Simulation summary

InTaSe4 (C2/m, no. 12)
functional: r2SCAN+rVV10
Bader partial charge averaged over In sites: 1.22 e
Bader partial charge averaged over Ta sites: 1.96 e
Bader partial charge averaged over Se sites: -0.80 e

Cs4Ga2S5 (P-1)
functional: r2SCAN+rVV10
Bader partial charge averaged over Cs sites: 0.80 e
Bader partial charge averaged over Ga sites: 1.27 e
Bader partial charge averaged over S sites: -1.15 e

C7H7CuINO2 (P21/c)
functional: r2SCAN+rVV10
Bader partial charge averaged over N sites: -1.31 e
Bader partial charge averaged over H sites: 0.16 e
Bader partial charge averaged over Cu sites: 0.47 e
Bader partial charge averaged over C sites: 0.38 e
Bader partial charge averaged over O sites: -1.24 e
Bader partial charge averaged over I sites: -0.45 e

Hf4PdAl (I422, no. 97)
functional: r²SCAN
Bader partial charge averaged over Hf sites: 0.72 e
Bader partial charge averaged over Pd sites: -2.21 e
Bader partial charge averaged over Al sites: -0.66 e